{"compound": "Mg14ZrGa", "space_group": "Amm2", "method": "r2SCAN meta-GGA", "unit-cell volume [Å³]": 698.2, "number of formula units Z": 2}
{"compound": "Cu3Au-type TiIr3", "method": "DFT (PBEsol)", "unit cell volume (Z = 1) [Å³]": 56.32, "volume per atom [Å³]": 14.08}
{"compound": "Ba5SrTi4O14", "space_group": "Amm2", "method": "HSE06 hybrid DFT", "volume of the unit cell [Å³]": 668.1, "number of formula units Z": 2}
{"compound": "LaSn3P4", "space_group": "Pm-3m", "method": "PET-OMAD-S (machine-learned potential)", "conventional cell volume (Z = 1) [Å³]": 184.3}
{"compound": "Mg4ZnHg3F8", "space_group": "R-3m", "method": "r2SCAN meta-GGA", "unit cell volume (hexagonal axes, 48 atoms) [Å³]": 805.1}
{"compound": "rhombohedral nickel carbide", "method": "DFT (PBE)", "volume of the conventional unit cell (hexagonal axes) [Å³]": 237.8, "number of atoms in the cell": 24}
{"compound": "LuAlF6", "space_group": "Fm-3m", "method": "PBE0", "unit cell volume (32 atoms) [Å³]": 489.9}
{"compound": "TiMo3Al2C2", "space_group": "P3m1", "method": "SevenNet-l3i5 (machine-learned potential)", "cell volume [Å³]": 109.0, "number of formula units Z": 1}
{"compound": "Ti2Co3NiAl10", "space_group": "Amm2", "method": "r2SCAN+rVV10", "unit cell volume (Z = 2) [Å³]": 430.9}
{"compound": "Ni2C", "space_group": "I4/mcm", "method": "DFT (PBEsol)", "cell volume (12 atoms) [Å³]": 101.4}
{"compound": "AsSbSTe2", "space_group": "R3m", "method": "PET-OMat-S+D3(BJ) (machine-learned potential)", "conventional cell volume (hexagonal axes, Z = 3) [Å³]": 399.9}
{"compound": "Ba3In2O3S3", "space_group": "Imm2", "method": "PBE+D3", "volume of the conventional unit cell [Å³]": 524.6, "number of atoms in the cell": 22}